When Ama2 Sr2GeSe4(100) on I-42m Cu2CdSiTe4(110) is calculated with r2SCAN+rVV10 with HSE06 band edges, the valence offset (film less substrate) is -0.48 eV and the conduction offset (film less substrate) is 1.02 eV. When a cubic CsCl(110)/monoclinic Ga2O3(100) heterostructure is calculated with r2SCAN+rVV10 with HSE06 band edges, the valence offset (film less substrate) is 0.359 eV and the conduction offset (film less substrate) is 2.78 eV. We ran r2SCAN+rVV10 with HSE06 band edges on a cubic SiC2N4(110)/tetragonal AgInSe2(101) heterostructure and found that its valence offset (film less substrate) is -1.45 eV and its conduction offset (film less substrate) is 3.23 eV. We ran r2SCAN+rVV10 with HSE06 band edges on a cubic BaO(100)/cubic Si(100) heterostructure, coincidence cell 2 and found that its valence offset (film less substrate) is -1.40 eV and its conduction offset (film less substrate) is 0.712 eV. When a rhombohedral NaTlO2(10-14)/cubic Si(111) heterostructure is calculated with r2SCAN+rVV10 with HSE06 band edges, the valence offset (film less substrate) is -1.88 eV and the conduction offset (film less substrate) is -1.17 eV. We ran r2SCAN+rVV10 with HSE06 band edges on a tetragonal MgF2(101)/orthorhombic GeS(100) heterostructure and found that its valence offset (film less substrate) is -5.55 eV and its conduction offset (film less substrate) is 2.39 eV. When a hexagonal Si3N4(11-20)/trigonal BaZnO2(10-10) heterostructure is calculated with r2SCAN+rVV10 with HSE06 band edges, the valence offset (film less substrate) is -0.15 eV and the conduction offset (film less substrate) is 1.66 eV. We ran r2SCAN+rVV10 with HSE06 band edges on a cubic KCl(110)/proustite Ag3AsS3(11-20) heterostructure and found that its valence offset (film less substrate) is -2.90 eV and its conduction offset (film less substrate) is 1.92 eV. We ran r2SCAN+rVV10 with HSE06 band edges on a rhombohedral CaCO3(21-34)/SiC(110) (F-43m) heterostructure and found that its valence offset (film less substrate) is -2.49 eV and its conduction offset (film less substrate) is 2.42 eV. We ran r2SCAN+rVV10 with HSE06 band edges on P21/c Sr2B2O5(001) on F-43m AlP(110) and found that its valence offset (film less substrate) is -3.88 eV and its conduction offset (film less substrate) is 0.02 eV. We ran r2SCAN+rVV10 with HSE06 band edges on P-3m1 MgBr2(0001) on Pm-3m KHgF3(100) and found that its valence offset (film less substrate) is -2.00 eV and its conduction offset (film less substrate) is 1.29 eV. We ran r2SCAN+rVV10 with HSE06 band edges on a sillenite Bi12SiO20(110)/cubic Si(111) heterostructure and found that its valence offset (film less substrate) is -1.81 eV. We ran r2SCAN+rVV10 with HSE06 band edges on a tetragonal InGaAs2(001) [zincblende (100)]/monoclinic Al2O3(100) heterostructure and found that its valence offset (film less substrate) is 4.06 eV and its conduction offset (film less substrate) is -2.02 eV. We ran r2SCAN+rVV10 with HSE06 band edges on a hexagonal WS2(0001)/cubic GaSb(110) heterostructure, coincidence cell 3 and found that its valence offset (film less substrate) is -0.782 eV and its conduction offset (film less substrate) is 0.108 eV. When F-43m AlSb(110) on F-43m CdSe(110), fit 2 is calculated with r2SCAN+rVV10 (remark: this method missed its lab check), the valence offset (film less substrate) is 1.07 eV and the conduction offset (film less substrate) is 1.41 eV. When Fm-3m Tl2PtCl6(111) on P-3m1 ZrSe2(0001) is calculated with r2SCAN+rVV10 with HSE06 band edges, the valence offset (film less substrate) is -1.32 eV and the conduction offset (film less substrate) is 0.397 eV.